Calculated properties

At the HSE06 level, Ni_Si in sinoite (disilicon dinitride oxide) (remark: further charges may be stable) shows a zero phonon line (hole capture at charge -2) of 3.34 eV, a relaxation energy (hole capture at charge -2) of 0.90 eV, a mean phonon energy (hole capture at charge -2) of 94 meV, a lower bound on the Huang Rhys factor (hole capture at charge -2) of 9.6, a classical barrier to nonradiative capture (hole capture at charge -2) of 1.65 eV and an emission peak if radiative (hole capture at charge -2) of 2.44 eV.
At the r2SCAN level, Ca₆SeTe₅ (space group C2/m) shows a lattice constant a of 7.729 Å, a lattice constant b of 13.38 Å and a lattice constant c of 7.724 Å.
At the r2SCAN+rVV10 with HSE06 band edges level, C2/c Lu2SiO5(10-1) on F-43m InP(110) shows a valence offset (film less substrate) of -2.42 eV and a conduction offset (film less substrate) of 2.72 eV.
According to HSE06, CrV3O10 (space group P-4m2) has a computed band gap of 0.41 eV.